Sc$_{4}$Y$_{2}$P$_{2}$As$_{3}$Sb (space group Cm) was studied in DFT (PBEsol), where its unit-cell volume (24 atoms) equals 512.0 Å³. Within PET-OMAD-S (machine-learned potential), NiTe (space group Cmcm) is found to have a unit-cell volume of 150.0 Å³ and a number of formula units Z of 4. Within vdW-DF3-opt2, TiRh$_{2}$Ge (space group Fm-3m) is found to have a unit-cell volume of 228.2 Å³ and a number of formula units Z of 4. Within r2SCAN+rVV10, SbSe$_{3}$ (space group I4/mmm) is found to have a unit-cell volume of 197.4 Å³ and a number of formula units Z of 2.